Calculated properties

When Ba1 Mg1 O6 Ta1 Y1 (space group No. 216) is calculated with SevenNet-l3i5 (machine-learned potential), the cell volume (40 atoms) is 524.8 Å³ and the volume per atom is 13.12 Å³.
We ran PET-OMat-S (machine-learned potential) on Co1 Pb1 Th1 (space group No. 189) and found that its cell volume (Z = 3) is 200.4 Å³.
We ran rev-vdW-DF2 on Mn1 O8 Pb3 (space group No. 166) and found that its unit cell volume (hexagonal axes) is 476.3 Å³ and its number of atoms in the cell is 36.
When Bi6 Li5 (space group No. 71) is calculated with GGA-PBE, the volume of the conventional unit cell is 553.5 Å³, the number of formula units Z is 2 and the volume per atom is 25.16 Å³.
When Ca7 Mg6 (space group No. 191) is calculated with r²SCAN, the conventional cell volume (Z = 1) is 430.8 Å³.
We ran mBEEF on Ag1 As1 Te2 Tl2 (space group No. 119) and found that its unit cell volume is 400.2 Å³ and its number of formula units Z is 2.
We ran PET-OMat-S (machine-learned potential) on Bi1 Sb1 Ti2 Zr2 (space group No. 63) and found that its unit cell volume (Z = 4) is 527.8 Å³.
When O6 Sc3 Y1 (space group No. 206) is calculated with r²SCAN, the unit cell volume is 1010 Å³, the number of atoms in the cell is 80 and the volume per atom is 12.62 Å³.
When N3 Y4 (space group No. 166) is calculated with PET-OMat-S (machine-learned potential), the unit-cell volume (hexagonal axes, Z = 3) is 364.4 Å³ and the volume per atom is 17.35 Å³.
We ran r2SCAN+U+rVV10 on Ag1 Cl6 Fe1 (space group No. 146) and found that its unit cell volume (hexagonal axes) is 571.0 Å³, its number of formula units Z is 3 and its volume per atom is 23.79 Å³.
When Ba2Ti3SnO9 (space group Pmm2) is calculated with r²SCAN, the unit-cell volume is 198.0 Å³, the number of formula units Z is 1 and the volume per atom is 13.20 Å³.
When Cs2 H9 Ni3 Rb1 (space group No. 166) is calculated with r2SCAN+rVV10, the unit cell volume (hexagonal axes, 45 atoms) is 572.6 Å³.
We ran r2SCAN+D3(BJ) on Mg1 Sb2 Si1 (space group No. 156) and found that its unit cell volume is 120.8 Å³, its number of formula units Z is 1 and its volume per atom is 30.21 Å³.
When Fe3 Ni2 (space group No. 164) is calculated with EAM (force field), the volume of the conventional unit cell (Z = 1) is 67.08 Å³ and the volume per atom is 13.42 Å³.
When Ga3 La2 Sr1 (space group No. 123) is calculated with r²SCAN, the cell volume V is 165.9 Å³ and the number of formula units Z is 1.
We ran GGA-PBEsol on Mo1 Nb1 W5 (space group No. 8) and found that its cell volume is 222.1 Å³ and its number of atoms in the cell is 14.